Calculated properties

## SnPbSi (space group Imm2)
DFT (LDA) results
unit cell volume (12 atoms): 349.3 Å³
volume per atom: 29.11 Å³

## BaCd2(PO4)2 (space group R-3)
DFT (r2SCAN) results
unit cell volume (hexagonal axes, 39 atoms): 512.9 Å³
volume per atom: 13.15 Å³

## ReRhSi (space group Pnma)
DFT (r2SCAN) results
unit cell volume (12 atoms): 161.3 Å³

## BiSbTe2Br2 (space group Pm)
r2SCAN+D3(BJ) results
unit cell volume (6 atoms): 205.5 Å³
volume per atom: 34.26 Å³

## Pt4Se3Br2 (space group C2/c)
r2SCAN+rVV10 results
unit cell volume: 825.8 Å³
number of atoms in the cell: 36

## NaLi2F3 (sodium lithium fluoride) (space group Immm)
PBE+D3(BJ) results
unit cell volume (Z = 2): 116.1 Å³

## ScAu6Zn intermetallic (space group P4/mmm)
DFT (LDA) results
unit cell volume (Z = 1): 132.4 Å³

## KRuO3 (potassium ruthenium oxide) (space group P21/m)
DFT-PBEsol results
remark: doubtful
unit cell volume: 140.2 Å³
number of formula units Z: 2
volume per atom: 14.02 Å³

## KNaTiO3 (potassium sodium titanium oxide) (space group C2/c)
hybrid DFT (HSE06) results
unit cell volume (24 atoms): 344.9 Å³

## LiErSeS (space group R3m)
DFT (r2SCAN) results
unit cell volume (hexagonal axes, Z = 3): 254.9 Å³

## CuHgSCl (space group Pmc21)
r2SCAN+D4 results
unit cell volume (16 atoms): 354.2 Å³

## InGeSe3 (space group P-31m)
vdW-DF3-opt2 results
unit cell volume: 256.0 Å³
number of formula units Z: 2

## CoCrSbO6 (space group P42nm)
PBE+U results
unit cell volume (Z = 2): 192.6 Å³

## nickel gallium sulfide (space group P-3m1)
r2SCAN+rVV10 results
unit cell volume (Z = 1): 135.9 Å³

## Sn2TeSe6 (space group C2/m)
HSE06+D3 results
unit cell volume: 491.0 Å³
number of formula units Z: 2

## GeIrSi (space group Pnma)
DFT (r2SCAN) results
unit cell volume: 186.2 Å³
number of atoms in the cell: 12
volume per atom: 15.51 Å³

## MgZnSe2 (magnesium zinc selenide) (space group Pmn21)
SG4 results
unit cell volume: 193.3 Å³
number of formula units Z: 2

## scandium aluminate (space group R3m)
rigid-ion Morse (force field) results
unit cell volume (hexagonal axes): 154.4 Å³
number of formula units Z: 3
volume per atom: 10.29 Å³

## IrRuCo2 intermetallic (space group P4/mmm)
PET-OMat-S (machine-learned potential) results
unit cell volume: 49.56 Å³
number of atoms in the cell: 4
volume per atom: 12.39 Å³

## cesium lead iodide dibromide (space group P4/mmm)
DFT (LDA) results
unit cell volume: 206.2 Å³
number of formula units Z: 1

## MgCd3Hg2Se6 (magnesium cadmium mercury selenide) (space group P3m1)
N12 results
unit cell volume (Z = 1): 340.7 Å³
volume per atom: 28.39 Å³

## BaCr3O6 (barium chromium oxide) (space group C2/m)
PBE+U results
unit cell volume (Z = 4): 473.6 Å³

## MnReIr8 intermetallic (space group P4/m)
DFT-PBEsol results
unit cell volume (10 atoms): 138.6 Å³

## AsP3O4F4 (space group P1)
r2SCAN+D4 results
unit cell volume (12 atoms): 190.4 Å³
volume per atom: 15.87 Å³

## Sc2BiSe (scandium bismuth selenide) (space group P-6m2)
DFT (r2SCAN) results
unit cell volume: 96.72 Å³
number of atoms in the cell: 4

## CuHf2Sb3 (space group P-4m2)
DFT (r2SCAN) results
unit cell volume (Z = 1): 130.0 Å³
volume per atom: 21.66 Å³

## AlRhO3 (aluminum rhodium oxide) (space group P63/mmc)
DFT (r2SCAN) results
unit cell volume: 97.70 Å³
number of atoms in the cell: 10

## Au3Cu (space group P63/mmc)
vdW-DF3-opt1 results
unit cell volume: 127.5 Å³
number of formula units Z: 2

## HfMoP (hafnium molybdenum phosphide) (space group P-62m)
DFT (r2SCAN) results
unit cell volume: 140.5 Å³
number of atoms in the cell: 9
volume per atom: 15.61 Å³

## La2In2N3F3 (space group Pm)
SevenNet-l3i5+D3(BJ) (machine-learned potential) results
unit cell volume: 160.8 Å³
number of formula units Z: 1

## K2LiCrF6 (potassium lithium chromium fluoride) (space group Fm-3m)
r2SCAN+rVV10 results
unit cell volume: 490.0 Å³
number of atoms in the cell: 40

## RbBaSrO6I (space group R3)
DFT (r2SCAN) results
unit cell volume (hexagonal axes, 30 atoms): 551.3 Å³